Computed values

With r2SCAN+rVV10, we obtain for CsLiP2S8U [R-3c] a magnitude of the spin contribution to the uranium magnetic moment in the presence of SOC of 1.81 Bohr magnetons.
With r2SCAN+rVV10 and r2SCAN, we obtain for MgCd2Se3 [Imm2] a maximum longitudinal piezoelectric stress coefficient of 0.27 C/m², a maximum longitudinal piezoelectric coefficient d33* of 5.9 pC/N, a max. shear d coefficient of 10.4 pC/N, a magnitude of the hydrostatic piezoelectric coefficient dh of 0.1 pC/N, a maximum longitudinal g coefficient of 76.8 mV m/N and a square of the maximum thickness-mode electromechanical coupling factor of 1.1 %.
Calculations on CdLiO4V [Cmcm] (at 5 gigapascals) with PBEsol yield a static εr of 9.
With r²SCAN, we obtain for PdPt5Ta4 [P4/mmm] (under uniaxial strain of +3% in the [100] direction) a density of states within about 0.2 eV of the Fermi energy of 0.662 states/eV per atom and an applied uniaxial stress (σ > 0 for tension) of 7.449 GPa.
With r²SCAN, we obtain for Al2SSe3Zn [P1] a highest polar longitudinal optical phonon frequency of 458 1/cm.
Calculations on PdAuSb4 [P21/c] with r²SCAN yield an imaginary dielectric function ε2 (interband only) at 0.5 eV of 33, an imaginary dielectric function ε2 (interband only) at 0.75 eV of 20, an imaginary dielectric function ε2 (interband only) at 1 eV of 27, an imaginary dielectric function ε2 (interband only) at 1.25 eV of 46, an imaginary dielectric function ε2 (interband only) at 1.5 eV of 41 and an imaginary dielectric function ε2 (interband only) at 2 eV of 34.
With r²SCAN, we obtain for Au2Zr3 [P4/mmm] a Fermi-level density of states of 0.84 per eV per atom.
Calculations on Al4In3Sr11 [Fm-3m] with r²SCAN yield a PDOS(EF) of strontium 4d orbitals per eV per atom of Sr of 0.25, a PDOS(EF) of indium 5s orbitals per eV per atom of In of 0.006, a PDOS(EF) of indium 5p orbitals per eV per atom of In of 0.67 and a PDOS(EF) of aluminum 3p orbitals per eV per atom of Al of 0.12.
Calculations on AlGaLu3N5 [I4mm] (constrained to the Sc3GaAlN5 lattice) with PBEsol (remark: without LO-TO splitting) yield a highest phonon wavenumber at q = 0 (without LO–TO splitting) of 831 1/cm.
With r2SCAN+SOC, we obtain for negative charge carriers (e⁻) in Ruddlesden–Popper O10Sr4Ti3 a maximum power factor divided by relaxation time at 300 K of 8.2 ×10¹⁰ W/(m K² s), a maximum power factor divided by relaxation time at 600 K of 18 ×10¹⁰ W/(m K² s) and a maximum power factor divided by relaxation time at 900 K of 31 ×10¹⁰ W/(m K² s).
Calculations on C5H3CuN5O2 [C2/c] with HSE06 yield a calculated Eg^dir of 2.96 eV.
Calculations on C14H15AlBCl4NO2 [P-1] with r2SCAN+rVV10 yield a mean Bader atomic volume of nitrogen of 8.8 Å³, a mean Bader atomic volume of hydrogen of 6.0 Å³, a mean Bader atomic volume of aluminum of 4.5 Å³, a mean Bader atomic volume of boron of 2.3 Å³, a mean Bader atomic volume of carbon of 10.6 Å³ and a mean Bader atomic volume of oxygen of 16.6 Å³.